Calculations on SmAgSe2 (space group P3m1) (temperature: 300, carriers: holes, doping: 19) with DFT (r2SCAN) yield a hole drift mobility along the second-best axis at T = 300 K from AMSET of 35 cm² V⁻¹ s⁻¹, an AMSET-predicted p-type electrical conductivity at a carrier density of 10¹⁹ cm⁻³ and T = 300 K of 76 S/cm and a deformation potential constant for holes of 1.8 eV.
Calculations on SmBiO2S (space group #156) (temperature: 300, carriers: holes, doping: 19) with DFT (r2SCAN) yield a hole drift mobility along the second-best axis at T = 300 K from AMSET of 11 cm² V⁻¹ s⁻¹, a ratio of POP to total scattering rate for holes in the pristine crystal at T = 300 K of 96 %, a μh (p = 10¹⁹ cm⁻³, 300 K, AMSET) of 36 cm² V⁻¹ s⁻¹, an AMSET-predicted p-type electrical conductivity at a carrier density of 10¹⁹ cm⁻³ and T = 300 K of 58 S/cm, a p-type zT_max at 300 K for an assumed κ_lat of 0.22 and a deformation potential constant for holes of 0.5 eV.
With DFT (r2SCAN), we obtain for the lithium holmium sulfide LiHoS2 (space group #166) (temperature: 300, carriers: holes, doping: 19) a hole drift mobility along the second-best axis at T = 300 K from AMSET of 6 cm² V⁻¹ s⁻¹, a ratio of POP to total scattering rate for holes in the pristine crystal at T = 300 K of 91 %, a μh (p = 10¹⁹ cm⁻³, 300 K, AMSET) of 18 cm² V⁻¹ s⁻¹, an AMSET-predicted p-type electrical conductivity at a carrier density of 10¹⁹ cm⁻³ and T = 300 K of 29 S/cm, a p-type zT_max at 300 K for an assumed κ_lat of 0.30 and a deformation potential constant for holes of 2.6 eV.
Calculations on Ba4Hf3PoO12 (space group #87) (temperature: 300, carriers: holes, doping: 19) with DFT (r2SCAN) yield a hole drift mobility along the second-best axis at T = 300 K from AMSET of 58 cm² V⁻¹ s⁻¹, a ratio of POP to total scattering rate for holes in the pristine crystal at T = 300 K of 95 %, a polar optical phonon scattering rate of holes in the pure crystal at 300 K of 62.6 per ps, a μh (p = 10¹⁹ cm⁻³, 300 K, AMSET) of 59 cm² V⁻¹ s⁻¹, an AMSET-predicted p-type electrical conductivity at a carrier density of 10¹⁹ cm⁻³ and T = 300 K of 95 S/cm and a p-type zT_max at 300 K for an assumed κ_lat of 0.51.
With DFT (r2SCAN), we obtain for the thallium samarium selenide TlSmSe2 (space group #166) (temperature: 300, carriers: holes, doping: 19) a hole drift mobility along the second-best axis at T = 300 K from AMSET of 49 cm² V⁻¹ s⁻¹, an AMSET-predicted p-type electrical conductivity at a carrier density of 10¹⁹ cm⁻³ and T = 300 K of 233 S/cm and a deformation potential constant for holes of 2.8 eV.
Calculations on NaAsTe2 (space group #166) (temperature: 300, carriers: holes, doping: 19) with DFT (r2SCAN) yield a hole drift mobility along the second-best axis at T = 300 K from AMSET of 33 cm² V⁻¹ s⁻¹, a deformation potential constant for holes of 2.3 eV and a high-frequency dielectric constant used as input to AMSET of 16.9.